Simulation summary

r2SCAN+rVV10 gives Mn3PtS8 (R-3m) (at 300 kelvin) an a-axis lattice thermal conductivity of 35 W/m-K, a lattice thermal conductivity κl in the b direction of 35 W/m-K and a κL along c of 3.1 W/m-K.
r2SCAN+rVV10 gives Ag2WS4 (P-42m) (at 300 K) a phonon thermal conductivity of 1.9 W/m-K, an isotopically pure lattice thermal conductivity of 1.9 W/m-K, a phonon thermal conductivity κph in grains of size 100 nm of 1.5 W/m-K, a thermal diffusivity due to phonons of 1.3 mm²/s, a CV of 1.44 MJ/(m³ K) and a heat-capacity-weighted anharmonic linewidth-to-frequency ratio in percent of 5.4.